Formula, Space group, Functional, ΔE to next VB (same spin) [eV]
CuMg(SeO3)2, C2/m, r2SCAN meta-GGA, 0.14
Cr(Se2O5)(HSeO3), Pnma, r²SCAN+U, 0.10
cesium technetium bromide (Cs2TcBr6), Fm-3m, r²SCAN+rVV10, 0.00
CePI, C2/m, r²SCAN+rVV10, 0.05
V2OF4, C2/c, r²SCAN+U, 0.00
rubidium cadmium nickel fluoride (Rb3Cd2NiF9), P-3m1, r²SCAN+U, 0.07
NpICl3, P2_1/m, r²SCAN+rVV10, 0.02
cesium thallium copper fluoride (Cs2TlCuF6), Fm-3m, r2SCAN meta-GGA, 0.97